DFT results

HfTaN2 (Pbcm) | DFT (r2SCAN) | Hf 5d projected DOS at the Fermi level (states/eV per Hf atom) 0.39 | Ta 5d projected DOS at the Fermi level (states/eV per Ta atom) 0.51 | N 2p projected DOS at the Fermi level (states/eV per N atom) 0.079
Ca3Ge2In3Ir (No. 189) | DFT (r2SCAN) | Ca 3d projected DOS at the Fermi level (states/eV per Ca atom) 0.47 | Ir 5d projected DOS at the Fermi level (states/eV per Ir atom) 0.72 | In 5s projected DOS at the Fermi level (states/eV per In atom) 0.081 | In 5p projected DOS at the Fermi level (states/eV per In atom) 0.64 | Ge 4s projected DOS at the Fermi level (states/eV per Ge atom) 0.020 | Ge 4p projected DOS at the Fermi level (states/eV per Ge atom) 0.57
AuBa4Pt3 (No. 25) | DFT (r2SCAN) | Ba 5d projected DOS at the Fermi level (states/eV per Ba atom) 0.33 | Pt 5d projected DOS at the Fermi level (states/eV per Pt atom) 0.062 | Au 5d projected DOS at the Fermi level (states/eV per Au atom) 0.023
AsAu2Ca2P (No. 187) | DFT (r2SCAN) | Ca 3d projected DOS at the Fermi level (states/eV per Ca atom) 0.013 | Au 5d projected DOS at the Fermi level (states/eV per Au atom) 0.011 | As 4s projected DOS at the Fermi level (states/eV per As atom) 0.004 | As 4p projected DOS at the Fermi level (states/eV per As atom) 0.034 | P 3p projected DOS at the Fermi level (states/eV per P atom) 0.032
Y6Ge2BiTe3 (C2/m) | r2SCAN+rVV10 | Y 4d projected DOS at the Fermi level (states/eV per Y atom) 0.33 | Ge 4s projected DOS at the Fermi level (states/eV per Ge atom) 0.001 | Ge 4p projected DOS at the Fermi level (states/eV per Ge atom) 0.061 | Bi 6s projected DOS at the Fermi level (states/eV per Bi atom) 0.001 | Bi 6p projected DOS at the Fermi level (states/eV per Bi atom) 0.068 | Te 5s projected DOS at the Fermi level (states/eV per Te atom) 0.001
AgCa2Zn16 (No. 160) | DFT (r2SCAN) | Ca 3d projected DOS at the Fermi level (states/eV per Ca atom) 0.61 | Ag 4d projected DOS at the Fermi level (states/eV per Ag atom) 0.037 | Zn 3d projected DOS at the Fermi level (states/eV per Zn atom) 0.007
GdTe3 (No. 63) | r2SCAN+rVV10 | Gd 5d projected DOS at the Fermi level (states/eV per Gd atom) 0.034 | Gd 4f projected DOS at the Fermi level (states/eV per Gd atom) 0.018 | Te 5s projected DOS at the Fermi level (states/eV per Te atom) 0.016 | Te 5p projected DOS at the Fermi level (states/eV per Te atom) 0.22
ScMg6Ag (P-6m2) | DFT (r2SCAN) | Sc 3d projected DOS at the Fermi level (states/eV per Sc atom) 1.52 | Ag 4d projected DOS at the Fermi level (states/eV per Ag atom) 0.042
Mg11Pd4Pt9 (No. 65) | DFT (r2SCAN) | Pd 4d projected DOS at the Fermi level (states/eV per Pd atom) 0.17 | Pt 5d projected DOS at the Fermi level (states/eV per Pt atom) 0.13
As3PrSi (No. 33) | DFT (r2SCAN) | Pr 5d projected DOS at the Fermi level (states/eV per Pr atom) 0.046 | Si 3p projected DOS at the Fermi level (states/eV per Si atom) 0.005 | As 4s projected DOS at the Fermi level (states/eV per As atom) 0.005 | As 4p projected DOS at the Fermi level (states/eV per As atom) 0.095
Y2FeGa (P4/mmm) | DFT (r2SCAN) | Y 4d projected DOS at the Fermi level (states/eV per Y atom) 0.59 | Fe 3d projected DOS at the Fermi level (states/eV per Fe atom) 1.33 | Ga 4s projected DOS at the Fermi level (states/eV per Ga atom) 0.022 | Ga 4p projected DOS at the Fermi level (states/eV per Ga atom) 0.39
Pt2Se2Y7 (No. 44) | DFT (r2SCAN) | Y 4d projected DOS at the Fermi level (states/eV per Y atom) 0.91 | Pt 5d projected DOS at the Fermi level (states/eV per Pt atom) 0.14 | Se 4p projected DOS at the Fermi level (states/eV per Se atom) 0.048
CaPt2Sb2 (No. 11) | DFT (r2SCAN) | Ca 3d projected DOS at the Fermi level (states/eV per Ca atom) 0.22 | Pt 5d projected DOS at the Fermi level (states/eV per Pt atom) 0.26 | Sb 5s projected DOS at the Fermi level (states/eV per Sb atom) 0.050 | Sb 5p projected DOS at the Fermi level (states/eV per Sb atom) 0.37
BaLa5Zn6 (No. 65) | DFT (r2SCAN) | Ba 5d projected DOS at the Fermi level (states/eV per Ba atom) 0.97 | La 5d projected DOS at the Fermi level (states/eV per La atom) 1.36 | La 4f projected DOS at the Fermi level (states/eV per La atom) 0.14 | Zn 3d projected DOS at the Fermi level (states/eV per Zn atom) 0.016
Ag3Au2Pt2 (No. 12) | DFT (r2SCAN) | Pt 5d projected DOS at the Fermi level (states/eV per Pt atom) 0.38 | Ag 4d projected DOS at the Fermi level (states/eV per Ag atom) 0.052 | Au 5d projected DOS at the Fermi level (states/eV per Au atom) 0.083
AuPt4Se8 (No. 216) | DFT (r2SCAN) | Pt 5d projected DOS at the Fermi level (states/eV per Pt atom) 0.45 | Au 5d projected DOS at the Fermi level (states/eV per Au atom) 0.064 | Se 4p projected DOS at the Fermi level (states/eV per Se atom) 0.37
AgIn3Sr2 (No. 8) | DFT (r2SCAN) | Sr 4d projected DOS at the Fermi level (states/eV per Sr atom) 0.52 | Ag 4d projected DOS at the Fermi level (states/eV per Ag atom) 0.055 | In 5s projected DOS at the Fermi level (states/eV per In atom) 0.036 | In 5p projected DOS at the Fermi level (states/eV per In atom) 0.53
Ba2MnScSe5 (No. 36) | r2SCAN+rVV10 | Ba 5d projected DOS at the Fermi level (states/eV per Ba atom) 0.037 | Mn 3d projected DOS at the Fermi level (states/eV per Mn atom) 0.46 | Sc 3d projected DOS at the Fermi level (states/eV per Sc atom) 0.044 | Se 4p projected DOS at the Fermi level (states/eV per Se atom) 0.36
CuLa2Mg4Pd (No. 38) | DFT (r2SCAN) | La 5d projected DOS at the Fermi level (states/eV per La atom) 1.06 | La 4f projected DOS at the Fermi level (states/eV per La atom) 0.085 | Pd 4d projected DOS at the Fermi level (states/eV per Pd atom) 0.088 | Cu 3d projected DOS at the Fermi level (states/eV per Cu atom) 0.045
TaW2 (No. 164) | DFT (r2SCAN) | Ta 5d projected DOS at the Fermi level (states/eV per Ta atom) 0.37 | W 5d projected DOS at the Fermi level (states/eV per W atom) 0.28
InNb14Ta (No. 123) | DFT (r2SCAN) | Ta 5d projected DOS at the Fermi level (states/eV per Ta atom) 0.73 | Nb 4d projected DOS at the Fermi level (states/eV per Nb atom) 1.04 | In 5s projected DOS at the Fermi level (states/eV per In atom) 0.056 | In 5p projected DOS at the Fermi level (states/eV per In atom) 0.33
Hf3Sc2Zr (No. 15) | DFT (r2SCAN) | Sc 3d projected DOS at the Fermi level (states/eV per Sc atom) 1.00 | Hf 5d projected DOS at the Fermi level (states/eV per Hf atom) 0.99 | Zr 4d projected DOS at the Fermi level (states/eV per Zr atom) 0.98
Bi5CaIn2 (No. 139) | r2SCAN+rVV10 | Ca 3d projected DOS at the Fermi level (states/eV per Ca atom) 0.37 | In 5s projected DOS at the Fermi level (states/eV per In atom) 0.18 | In 5p projected DOS at the Fermi level (states/eV per In atom) 0.28 | Bi 6s projected DOS at the Fermi level (states/eV per Bi atom) 0.031 | Bi 6p projected DOS at the Fermi level (states/eV per Bi atom) 0.68
MnCu3Au12 (P4/mmm) | DFT (r2SCAN) | Mn 3d projected DOS at the Fermi level (states/eV per Mn atom) 0.26 | Cu 3d projected DOS at the Fermi level (states/eV per Cu atom) 0.061 | Au 5d projected DOS at the Fermi level (states/eV per Au atom) 0.11
In5La4Pd2 (No. 10) | DFT (r2SCAN) | La 5d projected DOS at the Fermi level (states/eV per La atom) 0.86 | La 4f projected DOS at the Fermi level (states/eV per La atom) 0.098 | Pd 4d projected DOS at the Fermi level (states/eV per Pd atom) 0.10 | In 5s projected DOS at the Fermi level (states/eV per In atom) 0.040 | In 5p projected DOS at the Fermi level (states/eV per In atom) 0.47
Au2SrZn9 (No. 141) | DFT (r2SCAN) | Sr 4d projected DOS at the Fermi level (states/eV per Sr atom) 0.83 | Au 5d projected DOS at the Fermi level (states/eV per Au atom) 0.060 | Zn 3d projected DOS at the Fermi level (states/eV per Zn atom) 0.006
InNi2Zr2 (No. 127) | DFT (r2SCAN) | Zr 4d projected DOS at the Fermi level (states/eV per Zr atom) 0.68 | Ni 3d projected DOS at the Fermi level (states/eV per Ni atom) 0.32 | In 5s projected DOS at the Fermi level (states/eV per In atom) 0.018 | In 5p projected DOS at the Fermi level (states/eV per In atom) 0.33
IrNi3Zn (No. 14) | DFT (r2SCAN) | Ni 3d projected DOS at the Fermi level (states/eV per Ni atom) 0.83 | Ir 5d projected DOS at the Fermi level (states/eV per Ir atom) 0.97 | Zn 3d projected DOS at the Fermi level (states/eV per Zn atom) 0.015
Mg11Sr (No. 141) | DFT (r2SCAN) | Sr 4d projected DOS at the Fermi level (states/eV per Sr atom) 0.75
MoNi2Pd (No. 123) | DFT (r2SCAN) | Mo 4d projected DOS at the Fermi level (states/eV per Mo atom) 0.82 | Ni 3d projected DOS at the Fermi level (states/eV per Ni atom) 1.02 | Pd 4d projected DOS at the Fermi level (states/eV per Pd atom) 0.55
Ag2CoLa8 (No. 12) | DFT (r2SCAN) | La 5d projected DOS at the Fermi level (states/eV per La atom) 0.84 | La 4f projected DOS at the Fermi level (states/eV per La atom) 0.10 | Co 3d projected DOS at the Fermi level (states/eV per Co atom) 0.37 | Ag 4d projected DOS at the Fermi level (states/eV per Ag atom) 0.044
Ba2Ga2Sr (No. 164) | DFT (r2SCAN) | Ba 5d projected DOS at the Fermi level (states/eV per Ba atom) 0.31 | Sr 4d projected DOS at the Fermi level (states/eV per Sr atom) 0.11 | Ga 4s projected DOS at the Fermi level (states/eV per Ga atom) 0.025 | Ga 4p projected DOS at the Fermi level (states/eV per Ga atom) 0.22